Computed values

Formula	Symmetry	Method	Remark	Result
C15H17CuN5O	P2_1	HSE	-	calculated least direct gap 2.87 eV
ordered Mg0.5Zn0.5S	Pna2_1	r²SCAN	-	rms displacement at 298 K (S, a) 0.098 Å; rms displacement at 298 K (S, b) 0.098 Å; rms displacement at 298 K (S, c) 0.100 Å
Ag(001) on Bi2O3(010) (bismite structure)	-	r2SCAN+rVV10	-	spacing 2.28 Å
MgCu3	P6_3/mmc	r²SCAN	-	quadrupole coupling size (Cu) 5.82 MHz; highest NQR line (Cu) 2.98 MHz
LaZr2Si4	Immm	r²SCAN	-	volume 19.2 Å³/atom
SrHfO3(101) (Pnma)/SrTiO3(100) (Pm-3m) heterojunction, lattice match 3	-	r2SCAN+rVV10 with HSE06 band edges	-	valence offset (film less substrate) -0.402 eV; conduction offset (film less substrate) 2.01 eV
CuZnGaS3	C222_1	r²SCAN	-	volume 18.9 Å³/atom
CaYRhPd	F-43m	r²SCAN	metallic, and in good metals electrons carry most of the heat	bulk over shear modulus 3.35; longitudinal sound speed 4.23 km/s; transverse sound speed 1.95 km/s; mean sound speed 2.20 km/s; Debye temperature 239 K; minimum lattice thermal conductivity 0.61 W/(m K)
TaMo3S4Se4	P3m1	GFN1-xTB (tight binding)	doubtful: it relaxed to a cell whose proportions differ from the given one's by over 8%; without LO-TO splitting	top optical phonon 396 cm-1
In2PbGeI4Br2	Cm	GGA-PBEsol	doubtful	mean electronic relative permittivity 7.884; long-wavelength refractive index (mean over directions) 2.808
amorphous Si0.64Al0.36O1.171N0.433	-	a learned potential	-	density 2.674 g/cm³; number density 79.903 atoms/nm³; mean coordination of the cations 4.093
ScMg2CBi	P4/mmm	HSE	-	calculated band gap with spin-orbit coupling 0.00 eV
ordered Ba0.5Ca0.5La	P4mm	r²SCAN	-	resistivity times mean free path along worst axis 98.1 ×10⁻¹⁶ Ω m²
ordered ScPd2Ga0.5Al0.5	P-3m1	r²SCAN	-	field gradient Vzz (Sc) -2.37 ×10²¹ V/m²; field gradient's asymmetry (Sc) 0.00; quadrupole coupling size (Sc) 12.6 MHz; highest NQR line (Sc) 2.70 MHz; field gradient Vzz (Ga) 9.76 ×10²¹ V/m²; field gradient's asymmetry (Ga) 0.00
K2NaMnO4	Fddd	r2SCAN+U	-	bulk modulus 44 GPa
RbK4CuO2S	P4/mmm	GGA-PBEsol	-	elastic constant C33 67.88 GPa; elastic constant C44 7.21 GPa; Poisson's ratio (Hill average) 0.306; longitudinal speed of sound in a polycrystal 4.110 km/s; transverse speed of sound in a polycrystal 2.174 km/s; elastic Debye temperature 242.3 K